{"compound": "BaAg₄Si₂", "space_group": "#65", "method": "r²SCAN", "energy above hull [meV/atom]": 58, "cohesive energy [eV/atom]": 3.43, "states at Fermi level [per eV per atom]": 0.40, "unenhanced Sommerfeld coefficient [mJ/(mol K²)]": 6.65, "density [g/cm³]": 7.23}
{"compound": "Ba₂H₂Se", "space_group": "#164", "method": "r²SCAN+rVV10", "isochoric heat capacity (50 K) [J/(mol K)]": 42.5, "isochoric heat capacity (100 K) [J/(mol K)]": 64.0, "isochoric heat capacity (200 K) [J/(mol K)]": 81.5, "isochoric heat capacity (298 K) [J/(mol K)]": 95.5, "isochoric heat capacity (600 K) [J/(mol K)]": 114.5, "isochoric heat capacity (1000 K) [J/(mol K)]": 120.5}